Simulation summary

* InAl3P3As (space group Pm): GFN1-xTB (tight binding) shear modulus (VRH average) 28.72 GPa, Young's modulus (Voigt–Reuss–Hill average) 75.45 GPa, νH 0.314, Vickers hardness predicted by an empirical model 4.337 GPa, longitudinal wave velocity of the polycrystalline aggregate 5.628 km s⁻¹, transverse acoustic velocity vT in polycrystalline form 2.933 km s⁻¹
* Mg2PtAg (space group Fm-3m): PET-OMAD-S (machine-learned potential) shear modulus (VRH average) 30.35 GPa, Young's modulus (Voigt–Reuss–Hill average) 82.13 GPa, c11 105.8 GPa, c12 86.67 GPa, c44 62.35 GPa, νH 0.353